Computed values

r²SCAN run on BaFeTe3 (space group P1) finished: volume per atom = 35 A^3/atom
r²SCAN run on Ti3Nb2Mo (space group P2_1/m) finished: volume per atom = 17 A^3/atom
r²SCAN+U run on Ba2La2Cu2Ti2O11 (space group P4/mmm) finished: volume per atom = 13 A^3/atom
GGA-PBEsol run on Ba3GeO5 (space group P-43m) finished: volume per atom = 19 A^3/atom
WC run on SrScAs (space group P4/nmm) (remark: doubtful: it relaxed to a cell whose proportions differ from the given one's by over 8%) finished: volume per atom = 27 A^3/atom
PET-OMat-S (machine-learned potential) run on MgIr3 (space group Imm2), under biaxial strain of -2.25% in the (001) plane finished: volume per atom = 14 A^3/atom
r²SCAN+rVV10 run on CsScUSe5 (space group Cmcm) finished: volume per atom = 29 A^3/atom
r²SCAN run on Ta4Rh5Ir (space group P-1) finished: volume per atom = 15 A^3/atom